{"formula": "BaCa2N2", "sg": "P-3m1", "xc": "r²SCAN", "volume of the unit cell (Z = 1) [Å³]": 100.1}
{"formula": "CuIn2PN4", "sg": "I-4", "xc": "r²SCAN", "volume of the unit cell [Å³]": 196.8, "number of atoms in the cell": 16}
{"formula": "ZnRb₂CsCl₅", "sg": "I4/mcm", "xc": "r2SCAN+rVV10", "volume of the unit cell [Å³]": 1091, "number of atoms in the cell": 36}
{"formula": "Ru5Ga3", "sg": "Cmmm", "xc": "r²SCAN", "volume of the unit cell (Z = 2) [Å³]": 219.9}